With r2SCAN meta-GGA, we obtain for monoclinic Gd3ONS2 in C2/m a maximum integrated spin magnetization within an atomic sphere of 6.87 Bohr magnetons.
With r2SCAN+rVV10 shifted to the HSE06 gap, we obtain for tetragonal Tl2ZnGeSe4 in I-42m a calculated offset of the absorption onset above the band gap of 1.10 eV, a direct optical absorption onset E_onset at 10 μm⁻¹ of 2.35 eV, a direct optical absorption coefficient α at λ = 589 nm of 1.9 per μm and a photovoltaic efficiency limit of a 0.5 μm film from direct optical transitions of 9.7 %.
Calculations on cubic Ba2MnUO6 in Fm-3m with HSE06 hybrid DFT yield a calculated minimum direct band gap of 2.31 eV and a bandgap calculated with spin–orbit coupling (SOC) of 2.22 eV.
Calculations on trigonal LaHfBiO6 in P312 with DFT (PBEsol) yield an effective mass of electrons of 0.56 m0.
With MACE-MPA-0 (machine-learned potential), we obtain for LaAg7O12 in Im-3 a Hill-averaged shear modulus GH of 34.03 GPa, an aggregate Young's modulus Y (VRH) of 93.70 GPa, an elastic tensor component C11 of 168.2 GPa, an elastic tensor component C12 of 106.0 GPa, an elastic tensor component C44 of 36.12 GPa and a Poisson's ratio (Voigt–Reuss–Hill average) of 0.377.
Calculations on post-aragonite calcium carbonate (under 6 GPa) with HSE06 hybrid DFT yield a calculated VBM–CBM gap of 6.33 eV.
Calculations on trigonal CdHg3Zn4Te8 in P3m1 with SOGGA yield a volume of 30.7 Å3/atom.
Calculations on rhombohedral MgZnO2 in R3m with DFT (PBEsol) yield a lowest zone-center optical phonon frequency (negative if imaginary) of 115.9 cm-1, an average κL at 300 K of 41.86 W/(m K), a κL (⊥ c, 300 K) of 47.77 W/(m K), a phonon thermal conductivity along the c-axis at 300 K of 30.03 W/(m K) and an average lattice thermal conductivity of the isotopically pure crystal at 300 K of 45.60 W/(m K).
Calculations on rhombohedral LaRh3 (0001) in R-3m (outermost layer half a plane of Rh, subsurface La) with r2SCAN meta-GGA yield a vertical relaxation of surface rhodium (negative towards the centre of the slab) of -0.17 Å.
Calculations on triclinic ZnNi9O10 in P-1 with r2SCAN+U yield a Zn 3d orbital occupancy per atom of 9.9, a Zn 3d-band center vs. VBM (occupied states) of -4.83 eV, a Ni 3d orbital occupancy per atom of 8.2, a Ni 3d-band center vs. VBM (occupied states) of -2.79 eV, an O 2p orbital occupancy per atom of 5.3 and an O 2p-band center vs. VBM (occupied states) of -3.33 eV.
With r2SCAN meta-GGA, we obtain for tetragonal Mg2Rh3In in P4/mmm a shear modulus of 74.0 GPa, a tensile modulus of 189 GPa, a Poisson's ratio σ of 0.28, a density ρ of 8.52 g/cm3, a hydrostatic bulk modulus of 141 GPa and a universal anisotropy factor AU of 0.20.
With DD-RSH-CAM, we obtain for Pb substituting for Na (site 1 of 2) in Na2Li2NpO5 in Cm (1 in 8) (remark: doubtful) a calculated largest Eg near the Fermi energy of 3.939 eV and a calculated E_LUMO − E_HOMO of 3.939 eV.
With HSE06 hybrid DFT, we obtain for monoclinic CoBr2·6H2O in C2/m a calculated VBM–CBM gap of 4.73 eV.
Calculations on Rb2LiBiCl6 in Fm-3m with HSE06 hybrid DFT yield a volume of 29.3 Å3/atom.
Calculations on VPd6Te in P4/mmm with r2SCAN meta-GGA yield a V 3d partial density of states at the Fermi level per eV per V atom of 1.55, a Pd 4d partial density of states at the Fermi level per eV per Pd atom of 0.48, a Te 5s partial density of states at the Fermi level per eV per Te atom of 0.032 and a Te 5p partial density of states at the Fermi level per eV per Te atom of 0.96.
With r2SCAN meta-GGA, we obtain for rhombohedral MgZr(BO3)2 in R-3 an incompressibility of 149 GPa.
With r2SCAN+rVV10, we obtain for amorphous Si28Sr26Al23Zr23 oxide (remark: a learned potential made the glass; this method failed its lab check; its conductivities tend to be low) a κAF(100 K) of 0.379 W/(m K), a κAF(150 K) of 0.506 W/(m K), a κAF(200 K) of 0.594 W/(m K), a κAF(250 K) of 0.656 W/(m K), a κAF(400 K) of 0.760 W/(m K) and a κAF(500 K) of 0.794 W/(m K).
Calculations on monoclinic Y6N5 in C2/m with r2SCAN meta-GGA yield a L* of 52, a CIELAB red-green coordinate a* of 1, a b* value of -6 and a chroma (C*ab) of 6.
With r2SCAN+rVV10, we obtain for tetragonal K8BaSe6 in I-42m an ωp of 2.28 eV, an rms band velocity at the Fermi level of 4.42 ×10⁵ m/s, a product of resistivity and mean free path of 108 ×10⁻¹⁶ Ω m², an ωp,min of 0.34 eV, a largest principal plasma frequency of 3.91 eV and an electrical resistivity times electron mean free path (ρ·λ) for transport along the best axis of 45.3 ×10⁻¹⁶ Ω m².
With r2SCAN + SOC, we obtain for orthorhombic Cd2ZnSe3 in Imm2 an intrinsic electrical conductivity in the a direction divided by the relaxation time at 600 K of 6.1e-05 ×10¹⁸ per Ω m s, an intrinsic electrical conductivity in the a direction divided by the relaxation time at 900 K of 0.0046 ×10¹⁸ per Ω m s, a conductivity-to-relaxation-time ratio (undoped, b direction, 600 K) of 5.8e-05 ×10¹⁸ per Ω m s, a conductivity-to-relaxation-time ratio (undoped, b direction, 900 K) of 0.0045 ×10¹⁸ per Ω m s, an undoped electrical conductivity over relaxation time along the c axis at 600 K of 5.7e-05 ×10¹⁸ per Ω m s and an undoped electrical conductivity over relaxation time along the c axis at 900 K of 0.0044 ×10¹⁸ per Ω m s.
Calculations on tetragonal LaAl2Ge2 in I4/mmm with r2SCAN meta-GGA yield a ηQ(Ge) of 0.00, a magnitude of CQ(Ge) of 25.3 MHz and a max. NQR freq. (Ge) of 4.21 MHz.
With DFT (PBEsol), we obtain for neutral antisite Au on the Pd sublattice in orthorhombic Mn2PdAu3 in Cmmm (supercell size: 36 atoms) a DOS within ~0.4 eV of EF of 0.527 states/eV per atom, a net spin magnetic moment per cell of 0.000 Bohr magnetons and a maximum spin magnetic moment on a single atom of 3.968 Bohr magnetons.
With optB88-vdW, we obtain for a 2D sheet of monoclinic WSTe in Pm (1L) a cleavage energy Ecl of 0.41 J/m^2.
Calculations on tetragonal strontium hydride bromide in P4/nmm with r2SCAN meta-GGA yield a formation enthalpy of -1.61 eV atom⁻¹.
Calculations on monoclinic KUCl6 in C2 with r2SCAN+U yield a uranium site moment of 1.11 Bohr magnetons.
Calculations on hexagonal Ba3MoN3 in P63/m with r2SCAN meta-GGA yield a shear modulus of 21 GPa and a tensile modulus of 54 GPa.
With r2SCAN+U+rVV10, we obtain for trigonal Cs2NaCrBr6 in P-3m1 a maximum integrated spin magnetization within an atomic sphere of 2.93 Bohr magnetons.
With r2SCAN meta-GGA, we obtain for trigonal Mg10ZnIn6 in P-31m an average Bader charge of Mg of 1.44 e, an average Bader charge of Zn of -1.56 e and an average Bader charge of In of -2.14 e.
With r2SCAN meta-GGA, we obtain for orthorhombic LiNaBi2Te4 in Cmmm a DOS within ~0.4 eV of EF of 0.431 states/eV per atom and an energy difference ΔE with respect to the P2/m ordered configuration of 96.83 meV/atom.
Calculations on rhombohedral Sr2Zn2SnN4 in R-3m with r2SCAN meta-GGA yield a density ρ of 6.40 g/cm3, an E_hull (compound itself excluded from the hull) of 49 meV/atom and a cohesive energy (E_coh) of 3.63 eV atom⁻¹.
With r2SCAN+rVV10, we obtain for monoclinic Cs2CdNp2S6 in C2/m a m*h,b of 7.4 m0, a hole effective mass at 10° from the normal to the bc plane of 16 m0 and a m* of holes at 10° from the c-axis of 31 m0.
Calculations on cubic Rb2CaMnF6 in Fm-3m with r2SCAN+U yield a Curie–Weiss temperature of -0.75 K.